Computed values

Crystal & Symmetry & Theory & Unit-cell volume [Å³] & Number of atoms in the cell \\
\hline
orthorhombic Nb₃BC & Pmc2₁ & PET-OMAD-S (machine-learned potential) & 119.7 & 10 \\